DFT results

Compound, Space group, Method, Remark, Result
monoclinic Li₂O₃Pd, C2/m, r²SCAN+D3(BJ)-ATM, -, unit-cell volume (Z = 4) 213.4 Å³
cubic ReRu, Pm3̄m, PBEsol, -, unit-cell volume (Z = 1) 28.48 Å³; volume per atom 14.24 Å³
orthorhombic Ca₂Cl₂SiSr, Immm, PET-OMat-S (machine-learned potential), -, unit-cell volume 343.2 Å³; number of atoms in the cell 12
TaCo6Ge6, P6/mmm, MACE-MPA-0 (machine-learned potential), -, unit-cell volume 169.0 Å³; number of atoms in the cell 13
orthorhombic FeN₂, Pnnm, SCAN+rVV10, doubtful: it relaxed to a cell whose proportions differ from the given one's by over 8%, unit-cell volume 47.72 Å³; number of formula units Z 2
Ti3Si4C7, R3m, r²SCAN, -, "unit-cell volume (hexagonal axes, 42 atoms) 483.0 Å³"
tetragonal Nb₅Ru₂Ta, I4/mmm, HSE06, -, unit-cell volume (16 atoms) 266.9 Å³
tetragonal Au₂BrI, P4₂cm, optB88-vdW, -, unit-cell volume 248.4 Å³; number of atoms in the cell 8
monoclinic Cd₄MgSe₅, Cm, PBE, -, unit-cell volume 584.5 Å³; number of formula units Z 2
monoclinic AgAuNi₂Sb₄, P2/m, PET-OMat-S (machine-learned potential), -, unit-cell volume 167.4 Å³; number of formula units Z 1; volume per atom 20.92 Å³
triclinic FeH₁₀O₁₆P₄, P1̄, r²SCAN+U+rVV10, -, unit-cell volume (Z = 1) 292.9 Å³; volume per atom 9.450 Å³
monoclinic As₄HfNi₂Pd₂Zr₂, Pm, r²SCAN, -, unit-cell volume 189.4 Å³; number of atoms in the cell 11
tetragonal S₄TeZn₅, I4̄m2, PET-OMAD-S (machine-learned potential), -, unit-cell volume 416.3 Å³; number of atoms in the cell 20
rhombohedral SiV₅, R3̄m, r²SCAN, -, "unit-cell volume (hexagonal axes, Z = 3) 239.2 Å³"
monoclinic Ca₂Ga₃Si, Cm, HSE06, -, unit-cell volume 252.7 Å³; number of formula units Z 2
monoclinic Al₆As₅Ga₄P₂Sb₃, C2, r²SCAN, -, unit-cell volume (40 atoms) 964.0 Å³; volume per atom 24.10 Å³